First-principles data

When CoNiRh (space group P21/m) is calculated with r2SCAN, the energy above the convex hull is 41 meV/atom, the E_coh is 4.92 eV per atom, the D(EF) is 0.94 per eV per atom, the Sommerfeld constant without mass enhancement is 6.63 mJ/(mol K²) and the crystal density is 10.22 g/cm^3.
When BaPdZn (space group P-6m2) is calculated with r2SCAN, the energy above the convex hull is 7 meV/atom, the E_coh is 3.08 eV per atom, the D(EF) is 0.43 per eV per atom, the Sommerfeld constant without mass enhancement is 3.06 mJ/(mol K²) and the crystal density is 6.43 g/cm^3.
When SrScMgPt2 (space group I-4m2) is calculated with r2SCAN, the energy above the convex hull is 29 meV/atom, the E_coh is 4.76 eV per atom, the D(EF) is 0.40 per eV per atom, the Sommerfeld constant without mass enhancement is 4.75 mJ/(mol K²), the crystal density is 8.12 g/cm^3 and the energy of formation including the spin-orbit interaction is -0.951 eV per atom.
When CaInTe2 (space group P4/mmm) is calculated with r2SCAN+rVV10, the energy above the convex hull is 58 meV/atom, the E_coh is 3.59 eV per atom, the D(EF) is 0.28 per eV per atom, the Sommerfeld constant without mass enhancement is 2.64 mJ/(mol K²), the crystal density is 5.47 g/cm^3 and the energy of formation including the spin-orbit interaction is -1.117 eV per atom.
We ran r2SCAN on Cu6CoGeS8 (space group F-43m) and found that its energy above the convex hull is 22 meV/atom, its E_coh is 3.86 eV per atom, its D(EF) is 0.59 per eV per atom, its Sommerfeld constant without mass enhancement is 22.2 mJ/(mol K²) and its crystal density is 4.54 g/cm^3.
We ran r2SCAN on Ti2CrAu (space group P4/mmm) and found that its energy above the convex hull is 91 meV/atom, its E_coh is 4.29 eV per atom, its D(EF) is 0.81 per eV per atom, its Sommerfeld constant without mass enhancement is 7.64 mJ/(mol K²), its crystal density is 9.30 g/cm^3 and its energy of formation including the spin-orbit interaction is -0.245 eV per atom.
When CaPdAuSn (space group F-43m) is calculated with r2SCAN, the energy above the convex hull is 119 meV/atom, the E_coh is 3.84 eV per atom, the D(EF) is 0.38 per eV per atom, the Sommerfeld constant without mass enhancement is 3.60 mJ/(mol K²), the crystal density is 9.51 g/cm^3 and the energy of formation including the spin-orbit interaction is -0.618 eV per atom.
We ran r2SCAN on MnNi2Pd8 (space group C2/m) and found that its energy above the convex hull is 26 meV/atom, its E_coh is 4.25 eV per atom, its D(EF) is 0.76 per eV per atom, its Sommerfeld constant without mass enhancement is 19.8 mJ/(mol K²) and its crystal density is 10.81 g/cm^3.
When Ni2CuGa (space group Pmmn) is calculated with r2SCAN, the energy above the convex hull is 15 meV/atom, the E_coh is 4.26 eV per atom, the D(EF) is 0.42 per eV per atom, the Sommerfeld constant without mass enhancement is 3.96 mJ/(mol K²) and the crystal density is 9.19 g/cm^3.
When CaPd6Zn5 (space group Cmmm) is calculated with r2SCAN, the energy above the convex hull is 60 meV/atom, the E_coh is 3.41 eV per atom, the D(EF) is 0.23 per eV per atom, the Sommerfeld constant without mass enhancement is 6.6 mJ/(mol K²) and the crystal density is 9.30 g/cm^3.
We ran r2SCAN on YSc2Zn3 (space group P4/mmm) and found that its energy above the convex hull is 10 meV/atom, its E_coh is 3.16 eV per atom, its D(EF) is 0.84 per eV per atom, its Sommerfeld constant without mass enhancement is 11.88 mJ/(mol K²) and its crystal density is 5.24 g/cm^3.
When BaPtAuSb2 (space group P21/m) is calculated with r2SCAN+rVV10, the energy above the convex hull is 4 meV/atom, the E_coh is 4.38 eV per atom, the D(EF) is 0.31 per eV per atom, the Sommerfeld constant without mass enhancement is 3.65 mJ/(mol K²), the crystal density is 10.29 g/cm^3 and the energy of formation including the spin-orbit interaction is -0.821 eV per atom.
We ran r2SCAN on Ti2MoSb (space group P4/mmm) and found that its energy above the convex hull is 62 meV/atom, its E_coh is 4.75 eV per atom, its D(EF) is 0.66 per eV per atom, its Sommerfeld constant without mass enhancement is 6.24 mJ/(mol K²), its crystal density is 7.54 g/cm^3 and its energy of formation including the spin-orbit interaction is -0.362 eV per atom.
When RhIrBi6 (space group C2/m) is calculated with r2SCAN+rVV10, the energy above the convex hull is 0.0 meV/atom, the E_coh is 3.70 eV per atom, the D(EF) is 0.05 per eV per atom, the Sommerfeld constant without mass enhancement is 0.88 mJ/(mol K²), the crystal density is 11.38 g/cm^3 and the energy of formation including the spin-orbit interaction is -0.050 eV per atom.
We ran r2SCAN on SrPdAl3 (space group Pnma) and found that its energy above the convex hull is 45 meV/atom, its E_coh is 3.88 eV per atom, its D(EF) is 0.34 per eV per atom, its Sommerfeld constant without mass enhancement is 4.00 mJ/(mol K²) and its crystal density is 4.45 g/cm^3.
We ran r2SCAN+rVV10 on K2Cu2UTe4 (space group C2/m) and found that its energy above the convex hull is 0.0 meV/atom, its E_coh is 3.77 eV per atom, its D(EF) is 0.27 per eV per atom, its Sommerfeld constant without mass enhancement is 5.67 mJ/(mol K²), its crystal density is 5.92 g/cm^3 and its energy of formation including the spin-orbit interaction is -0.865 eV per atom.